Within rev-vdW-DF2, the V-Co compound VCo3 (P63/mmc) is found to have a conventional cell volume (Z = 6) of 254.9 Å³.
PRbSe4Sn (P21/m) was studied in r2SCAN+rVV10, where its conventional cell volume (Z = 2) equals 408.4 Å³ and its volume per atom equals 29.17 Å³.
vanadium chromium iridium boride (VCrIrB2) (Cmcm) was studied in PBE, where its conventional cell volume (Z = 8) equals 401.2 Å³.
calcium magnesium carbide (Ca3MgC6) (Pm) was studied in r2SCAN, where its conventional cell volume (Z = 1) equals 157.5 Å³ and its volume per atom equals 15.75 Å³.
indium gallium yttrium nitride (In2GaYN4) (Amm2) was studied in PBEsol, where its conventional cell volume (16 atoms) equals 240.0 Å³.
Within r2SCAN+rVV10, rubidium calcium selenide (Rb2CaSe2) (Ibam) is found to have a conventional cell volume of 754.0 Å³ and a number of formula units Z of 4.
Within LDA, stishovite (SiO2) (P42/mnm) is found to have a conventional cell volume of 46.01 Å³, a number of formula units Z of 2 and a volume per atom of 7.668 Å³.
the Ir-Co compound Ir3Co4 (I4/mmm) was studied in SevenNet-0 (machine-learned potential), where its conventional cell volume (Z = 2) equals 176.9 Å³.